Computed values

Be4CuSc (space group P-6m2) by DFT (r2SCAN) → unit-cell volume 66.54 Å³, number of formula units Z 1
Cs3FBr2 (space group P-6m2) by DFT (PBE) → unit-cell volume (Z = 1) 255.1 Å³
AuSeBr (space group P-1) by rVV10 → volume of the conventional unit cell (Z = 2) 170.2 Å³
SnNb2O6 (space group C2/c) by hybrid DFT (HSE06) → cell volume (36 atoms) 467.3 Å³
Cd3S2Se (space group Cm) by vdW-DF2 → cell volume 709.8 Å³, number of atoms in the cell 24
CdHg5S3Se3 (space group P3m1) by DFT (PBEsol) → volume of the unit cell 325.5 Å³, number of formula units Z 1
AlIn2N3 (space group P3m1) by PBEsol+D3 → unit cell volume 166.0 Å³, number of formula units Z 2
Na3NdBr6 (space group R3) by r2SCAN+rVV10 → unit cell volume (hexagonal axes) 928.2 Å³, number of formula units Z 3
Sr7CaCo3Fe5O24 (space group Cm) by r2SCAN+U → cell volume (80 atoms) 905.6 Å³
alpha-Si3N4 (space group P31c) by r2SCAN+rVV10 → cell volume 291.5 Å³, number of formula units Z 4
Sn2Cu2AsP2Sb (space group C2) by PET-OMat-S (machine-learned potential) → unit-cell volume 388.3 Å³, number of formula units Z 2
InSb by DFT (PBE) → cell volume 292.4 Å³, number of atoms in the cell 8
TiSiO4 (space group F-43m) by DFT (r2SCAN) (remark: doubtful: the cell's symmetry or starting geometry may have kept it from a lower structure) → unit cell volume (Z = 4) 491.1 Å³
Ir2Co3 (space group C2/m) by DFT (r2SCAN) → unit cell volume (10 atoms) 125.0 Å³, volume per atom 12.50 Å³
ZnNi9Mo2 (space group P4/mmm) by DFT (r2SCAN) → unit cell volume (12 atoms) 136.9 Å³
Mn7CrO16 (space group P2/m) by r2SCAN+U → unit cell volume (Z = 1) 264.2 Å³
Sn9Mn2Dy3 (space group Immm) by DFT (PBE) → unit cell volume 708.7 Å³, number of atoms in the cell 28, volume per atom 25.31 Å³
ellisite (Tl3AsS3) by MS0 → unit cell volume (hexagonal axes) 594.8 Å³, number of atoms in the cell 21, volume per atom 28.32 Å³
AgScRb2F6 (space group R-3) by DFT (LDA) → unit-cell volume (hexagonal axes, Z = 3) 467.7 Å³
AcAu3Sc4O12 (space group Im-3) by DFT (r2SCAN) → cell volume 490.0 Å³, number of formula units Z 2, volume per atom 12.25 Å³
HfVCN (space group R3m) by DFT (PBEsol) → unit cell volume (hexagonal axes, Z = 3) 122.4 Å³, volume per atom 10.20 Å³
SnPbIn2Rb2 (space group P4mm) by DFT (r2SCAN) → volume of the unit cell (Z = 1) 220.5 Å³
Cu2Ni3Ir (space group P-3m1) by hybrid DFT (HSE06) (remark: doubtful) → conventional cell volume 147.4 Å³, number of formula units Z 2
Hg3SiO5 (space group P4/nmm) by DFT (PBE) → cell volume (Z = 2) 259.2 Å³
BiLi2NaBr6 (space group R-3) by DFT (PBEsol) → unit-cell volume (hexagonal axes, 30 atoms) 863.8 Å³, volume per atom 28.79 Å³
AlIn3N3As (space group Cm) by MACE-MPA-0 (machine-learned potential) → volume of the conventional unit cell 270.0 Å³, number of atoms in the cell 16
Na2Li2SeS3 (space group P3m1) by PET-OMat-S (machine-learned potential) → unit-cell volume 163.9 Å³, number of formula units Z 1
Co6Pa7Th2 (space group R-3) by DFT (r2SCAN) → cell volume (hexagonal axes, Z = 3) 894.6 Å³
NiRb2Br5 (space group I4mm) by PBE0-1/3 → unit cell volume 567.2 Å³, number of formula units Z 2
chalcopyrite SnZnSb2 by sX-LDA → volume of the conventional unit cell 490.4 Å³, number of atoms in the cell 16
AlPS3Se (space group P1) by DFT (PBEsol) → unit cell volume (6 atoms) 137.2 Å³, volume per atom 22.87 Å³
PdCo6Ti5 (space group Cmmm) by DFT (r2SCAN) → cell volume V (24 atoms) 314.9 Å³